First-principles data

At the DFT-r2SCAN level, ordered Mg₀.₅Cd₀.₅O (space group R-3m) shows a calculated density of 6.27 g/cm³, an E_compound − E_competing phases of 59 meV per atom and a crystal binding energy relative to isolated atoms of 4.17 eV atom⁻¹.

At the DFT-r2SCAN level, Al₄YLa (space group F-43m) shows a V_zz at the La nucleus of 0.00 ×10²¹ V/m², a V_zz at the Y nucleus of 0.00 ×10²¹ V/m², a V_zz at the Al nucleus of 1.34 ×10²¹ V/m², an EFG asymmetry (Al) of 0.00, an unsigned quadrupole coupling constant (QCC) of Al of 4.74 MHz and a frequency of the uppermost Al NQR line of 1.42 MHz.

According to rVV10, CuSO₃ (space group C2/m) has an a of 6.780 Å, a cell length b of 6.970 Å and a unit-cell parameter c of 6.728 Å.

At the DFT-HSE06 level, a vacant B site (Vac_B) in MgSrB₂O₅ (space group P2₁/c) (Wyck. 4e, frac. coords [0.18, 0.09, 0.43]) shows a charge-state transition level (1-/3-) referenced to the VBM of 3.80 eV and a charge-state transition level (1-/3-) under the CBM of 2.82 eV.

At the r2SCAN+rVV10 level, MnPS4 (space group C2/m) (at 300 K) shows a cubic anharmonic force as a percentage of the harmonic force at classical thermal displacements of 16, a % of heat-carrying phonon scattering from 4ph processes of 6 and a Wigner coherence term as a percentage of total κ_L of 1.

At the r2SCANh level, CdAl4P4Se (space group R3m) shows a volume of 21.8 Å³ per atom.

According to r2SCAN+rVV10, the bcc K (110)/η′-Cu₆Sn₅ (001) interface has a work of separation W_sep of 1.07 J/m², a minimum interfacial distance of 3.12 Å and a CPD of -2.14 eV.

According to DFT-r2SCAN, Nb₂TiMgPb₄O₁₂ (space group Pmm2) has a first-neighbor distance r(Ti–O) of 1.82 Å, a first-neighbor distance r(Nb–O) of 1.87 Å, a first-neighbor distance r(Mg–O) of 2.03 Å and a first-neighbor distance r(Pb–O) of 2.34 Å.

At the DFT-HSE06 level, Rh₂AlSc (space group Fm-3m) shows a lowest optical phonon frequency at Γ (imaginary shown as negative) of 199.3 1/cm.

According to DFT-r2SCAN, Sc4Rh2Ag (space group R-3m) has a CIE L* of 72, an a* (CIELAB colour) of 4, a yellowness (b*) of 7 and a C*_ab of 8.

According to MS1, ScRhSi (space group P-62m) (remark: doubtful: it includes the strain energy of another functional's geometry) has a ΔE_f of -1.06 eV atom⁻¹.

At the r2SCAN+rVV10 level, the (10-11) surface of AgSbTe2 (space group R-3m) (ending in half a plane of Sb over Te) shows a mean in-plane tensile surface stress of 0.4 N/m.